{"formula": "P2O5(100) on Te(10-10)", "xc": "r2SCAN+rVV10", "work of separation [J/m²]": 0.13, "shortest distance across [Å]": 3.09, "interface dipole [eV]": -0.02}
{"formula": "Ag3AsS4(110) on tetragonal HfO2(101)", "xc": "r2SCAN+rVV10", "work of separation [J/m²]": 0.49, "shortest distance across [Å]": 2.33, "interface dipole [eV]": -0.15}
{"formula": "ZrSi2(001) on Mg(10-11), fit 3", "xc": "r2SCAN+rVV10", "work of separation [J/m²]": 2.01, "shortest distance across [Å]": 2.62, "contact potential [eV]": 0.574}
{"formula": "R-3m PtCoO2(0001) on P63/mmc Cd(0001), fit 2", "xc": "r2SCAN+rVV10", "work of separation [J/m²]": 3.73, "shortest distance across [Å]": 2.59, "contact potential [eV]": 1.32}
{"formula": "CuAlS2(103) on BiGaO3(100)", "xc": "r2SCAN+rVV10", "work of separation [J/m²]": 1.49, "shortest distance across [Å]": 1.74, "interface dipole [eV]": 2.34}
{"formula": "R-3m KSmS2(10-14) on Cmc21 BaZnF4(010)", "xc": "r2SCAN+rVV10", "work of separation [J/m²]": 0.74, "shortest distance across [Å]": 2.35, "interface dipole [eV]": 0.43}
{"formula": "ZnSb2O6(100) on SnO2(100)", "xc": "r2SCAN+rVV10", "work of separation [J/m²]": 3.22, "shortest distance across [Å]": 1.99, "interface dipole [eV]": -0.14}
{"formula": "Fm-3m LiCl(100) on Cmcm CaPtO3(110)", "xc": "r2SCAN+rVV10", "work of separation [J/m²]": 0.904, "shortest distance across [Å]": 1.90, "interface dipole [eV]": 0.706}